1. Ca2Pd3Ga4 (Fmmm): r²SCAN ωp 4.53 eV, √⟨v_F²⟩ 6.02 ×10⁵ m/s, λ × ρ0 15.3 ×10⁻¹⁶ Ω m², minimum plasma frequency 3.23 eV, maximum plasma energy ħω_p 5.84 eV, best-axis ρλ 10.2 ×10⁻¹⁶ Ω m²
2. CaLa3Co (C2/m): r²SCAN ωp 1.75 eV, √⟨v_F²⟩ 2.01 ×10⁵ m/s, λ × ρ0 35.0 ×10⁻¹⁶ Ω m², minimum plasma frequency 1.64 eV, maximum plasma energy ħω_p 1.81 eV, best-axis ρλ 32.4 ×10⁻¹⁶ Ω m²
3. Co2NiSi (I-4m2): r²SCAN ωp 5.48 eV, √⟨v_F²⟩ 4.01 ×10⁵ m/s, λ × ρ0 8.46 ×10⁻¹⁶ Ω m², minimum plasma frequency 5.18 eV, maximum plasma energy ħω_p 6.02 eV, best-axis ρλ 7.99 ×10⁻¹⁶ Ω m²
4. YRh2Ir3 (P6/mmm): r²SCAN ωp 5.49 eV, √⟨v_F²⟩ 4.32 ×10⁵ m/s, λ × ρ0 7.67 ×10⁻¹⁶ Ω m², minimum plasma frequency 5.24 eV, maximum plasma energy ħω_p 5.97 eV, best-axis ρλ 6.03 ×10⁻¹⁶ Ω m²
5. Y3Ni2Ga7 (Cmmm): r²SCAN ωp 4.19 eV, √⟨v_F²⟩ 5.27 ×10⁵ m/s, λ × ρ0 15.8 ×10⁻¹⁶ Ω m², minimum plasma frequency 2.54 eV, maximum plasma energy ħω_p 4.82 eV, best-axis ρλ 12.1 ×10⁻¹⁶ Ω m²
6. Pt5Zn4Ga (P4/mmm): r²SCAN ωp 7.09 eV, √⟨v_F²⟩ 11.4 ×10⁵ m/s, λ × ρ0 11.9 ×10⁻¹⁶ Ω m², minimum plasma frequency 6.43 eV, maximum plasma energy ħω_p 8.25 eV, best-axis ρλ 9.35 ×10⁻¹⁶ Ω m²
7. Y3ReB7 (Cmcm): r²SCAN ωp 1.79 eV, √⟨v_F²⟩ 2.16 ×10⁵ m/s, λ × ρ0 36.9 ×10⁻¹⁶ Ω m², minimum plasma frequency 1.51 eV, maximum plasma energy ħω_p 2.20 eV, best-axis ρλ 25.8 ×10⁻¹⁶ Ω m²
8. MnCo3 (P4/mmm): r²SCAN ωp 5.82 eV, √⟨v_F²⟩ 4.63 ×10⁵ m/s, λ × ρ0 9.33 ×10⁻¹⁶ Ω m², minimum plasma frequency 5.73 eV, maximum plasma energy ħω_p 6.01 eV, best-axis ρλ 8.46 ×10⁻¹⁶ Ω m²
9. ScMnP (Pnma): r²SCAN ωp 1.58 eV, √⟨v_F²⟩ 2.43 ×10⁵ m/s, λ × ρ0 53.9 ×10⁻¹⁶ Ω m², minimum plasma frequency 1.27 eV, maximum plasma energy ħω_p 1.76 eV, best-axis ρλ 46.7 ×10⁻¹⁶ Ω m²
10. La6NiTe2 (P-62m): r²SCAN+rVV10 ωp 1.97 eV, √⟨v_F²⟩ 2.13 ×10⁵ m/s, λ × ρ0 29.7 ×10⁻¹⁶ Ω m², minimum plasma frequency 1.61 eV, maximum plasma energy ħω_p 2.54 eV, best-axis ρλ 20.5 ×10⁻¹⁶ Ω m²
11. AuGeTe (P1): r²SCAN+rVV10 ωp 0.37 eV, √⟨v_F²⟩ 2.29 ×10⁵ m/s, λ × ρ0 897 ×10⁻¹⁶ Ω m², minimum plasma frequency 0.27 eV, maximum plasma energy ħω_p 0.47 eV, best-axis ρλ 575 ×10⁻¹⁶ Ω m²
12. Pd2PtAu (R-3m): r²SCAN ωp 5.95 eV, √⟨v_F²⟩ 4.27 ×10⁵ m/s, λ × ρ0 7.54 ×10⁻¹⁶ Ω m², minimum plasma frequency 4.92 eV, maximum plasma energy ħω_p 6.40 eV, best-axis ρλ 6.50 ×10⁻¹⁶ Ω m²
13. SrLa3Au2 (Pmc2_1): r²SCAN ωp 2.27 eV, √⟨v_F²⟩ 2.39 ×10⁵ m/s, λ × ρ0 24.9 ×10⁻¹⁶ Ω m², minimum plasma frequency 2.04 eV, maximum plasma energy ħω_p 2.50 eV, best-axis ρλ 19.7 ×10⁻¹⁶ Ω m²
14. NiPdS2 (P-4m2): r²SCAN ωp 0.50 eV, √⟨v_F²⟩ 1.21 ×10⁵ m/s, λ × ρ0 276 ×10⁻¹⁶ Ω m², minimum plasma frequency 0.50 eV, maximum plasma energy ħω_p 0.51 eV, best-axis ρλ 272 ×10⁻¹⁶ Ω m²
15. LaSc2Te4 (Cmcm): r²SCAN+rVV10 ωp 1.91 eV, √⟨v_F²⟩ 2.97 ×10⁵ m/s, λ × ρ0 44.6 ×10⁻¹⁶ Ω m², minimum plasma frequency 1.36 eV, maximum plasma energy ħω_p 2.64 eV, best-axis ρλ 26.4 ×10⁻¹⁶ Ω m²
16. Cr2Mn4Zn3C3 (C2/c): r²SCAN ωp 1.14 eV, √⟨v_F²⟩ 1.62 ×10⁵ m/s, λ × ρ0 66.3 ×10⁻¹⁶ Ω m², minimum plasma frequency 0.77 eV, maximum plasma energy ħω_p 1.39 eV, best-axis ρλ 47.7 ×10⁻¹⁶ Ω m²
17. AgNiF2 (R-3m): r²SCAN+U+rVV10 ωp 4.15 eV, √⟨v_F²⟩ 11.9 ×10⁵ m/s, λ × ρ0 33.8 ×10⁻¹⁶ Ω m², minimum plasma frequency 0.17 eV, maximum plasma energy ħω_p 5.08 eV, best-axis ρλ 22.5 ×10⁻¹⁶ Ω m²
18. ScRu3Sn2 (P-3m1): r²SCAN ωp 3.23 eV, √⟨v_F²⟩ 4.78 ×10⁵ m/s, λ × ρ0 23.3 ×10⁻¹⁶ Ω m², minimum plasma frequency 2.08 eV, maximum plasma energy ħω_p 3.68 eV, best-axis ρλ 18.2 ×10⁻¹⁶ Ω m²
19. VPd6Cd (P4/mmm): r²SCAN ωp 3.30 eV, √⟨v_F²⟩ 3.13 ×10⁵ m/s, λ × ρ0 16.0 ×10⁻¹⁶ Ω m², minimum plasma frequency 2.47 eV, maximum plasma energy ħω_p 3.65 eV, best-axis ρλ 13.8 ×10⁻¹⁶ Ω m²
20. PtAg3Au12 (P4/mmm): r²SCAN ωp 6.95 eV, √⟨v_F²⟩ 10.9 ×10⁵ m/s, λ × ρ0 11.7 ×10⁻¹⁶ Ω m², minimum plasma frequency 6.88 eV, maximum plasma energy ħω_p 7.08 eV, best-axis ρλ 11.1 ×10⁻¹⁶ Ω m²
21. ZrCu (Cm): r²SCAN ωp 2.37 eV, √⟨v_F²⟩ 2.05 ×10⁵ m/s, λ × ρ0 19.1 ×10⁻¹⁶ Ω m², minimum plasma frequency 2.14 eV, maximum plasma energy ħω_p 2.57 eV, best-axis ρλ 16.4 ×10⁻¹⁶ Ω m²
22. Sc3ZrAl8 (R3m): r²SCAN ωp 2.98 eV, √⟨v_F²⟩ 4.00 ×10⁵ m/s, λ × ρ0 23.2 ×10⁻¹⁶ Ω m², minimum plasma frequency 2.43 eV, maximum plasma energy ħω_p 3.23 eV, best-axis ρλ 20.1 ×10⁻¹⁶ Ω m²
23. PtAu4 (I4/m): r²SCAN ωp 7.22 eV, √⟨v_F²⟩ 10.6 ×10⁵ m/s, λ × ρ0 10.2 ×10⁻¹⁶ Ω m², minimum plasma frequency 7.08 eV, maximum plasma energy ħω_p 7.30 eV, best-axis ρλ 9.97 ×10⁻¹⁶ Ω m²
24. Na4CdTl3 (P-4m2): r²SCAN ωp 3.41 eV, √⟨v_F²⟩ 7.07 ×10⁵ m/s, λ × ρ0 31.7 ×10⁻¹⁶ Ω m², minimum plasma frequency 3.02 eV, maximum plasma energy ħω_p 3.59 eV, best-axis ρλ 28.4 ×10⁻¹⁶ Ω m²
25. V5Ru6Ir (Immm): r²SCAN ωp 3.24 eV, √⟨v_F²⟩ 2.76 ×10⁵ m/s, λ × ρ0 15.2 ×10⁻¹⁶ Ω m², minimum plasma frequency 2.57 eV, maximum plasma energy ħω_p 3.83 eV, best-axis ρλ 11.0 ×10⁻¹⁶ Ω m²
26. MnPd4Al (C2/m): r²SCAN ωp 4.85 eV, √⟨v_F²⟩ 6.53 ×10⁵ m/s, λ × ρ0 14.4 ×10⁻¹⁶ Ω m², minimum plasma frequency 4.47 eV, maximum plasma energy ħω_p 5.17 eV, best-axis ρλ 12.3 ×10⁻¹⁶ Ω m²
27. BiFeTaO6 (P4_2nm): r²SCAN+U ωp 0.56 eV, √⟨v_F²⟩ 2.00 ×10⁵ m/s, λ × ρ0 343 ×10⁻¹⁶ Ω m², minimum plasma frequency 0.27 eV, maximum plasma energy ħω_p 0.66 eV, best-axis ρλ 255 ×10⁻¹⁶ Ω m²
28. Hf4MoS (C2/m): r²SCAN ωp 3.22 eV, √⟨v_F²⟩ 3.83 ×10⁵ m/s, λ × ρ0 20.2 ×10⁻¹⁶ Ω m², minimum plasma frequency 2.53 eV, maximum plasma energy ħω_p 3.66 eV, best-axis ρλ 16.2 ×10⁻¹⁶ Ω m²
29. Cs3Ag2PuBr9 (P-3m1): r²SCAN+U ωp 0.76 eV, √⟨v_F²⟩ 1.63 ×10⁵ m/s, λ × ρ0 151 ×10⁻¹⁶ Ω m², minimum plasma frequency 0.65 eV, maximum plasma energy ħω_p 0.81 eV, best-axis ρλ 137 ×10⁻¹⁶ Ω m²
30. YSc2Au4Si4 (Immm): r²SCAN ωp 2.74 eV, √⟨v_F²⟩ 4.94 ×10⁵ m/s, λ × ρ0 35.6 ×10⁻¹⁶ Ω m², minimum plasma frequency 1.93 eV, maximum plasma energy ħω_p 3.65 eV, best-axis ρλ 22.6 ×10⁻¹⁶ Ω m²
31. Pt2Ge3 (P2_1/m): r²SCAN ωp 4.59 eV, √⟨v_F²⟩ 6.60 ×10⁵ m/s, λ × ρ0 16.6 ×10⁻¹⁶ Ω m², minimum plasma frequency 3.21 eV, maximum plasma energy ħω_p 5.16 eV, best-axis ρλ 13.6 ×10⁻¹⁶ Ω m²
32. Hf3GeC2 (P6_3/mmc): r²SCAN ωp 4.93 eV, √⟨v_F²⟩ 7.49 ×10⁵ m/s, λ × ρ0 15.8 ×10⁻¹⁶ Ω m², minimum plasma frequency 4.45 eV, maximum plasma energy ħω_p 5.15 eV, best-axis ρλ 14.9 ×10⁻¹⁶ Ω m²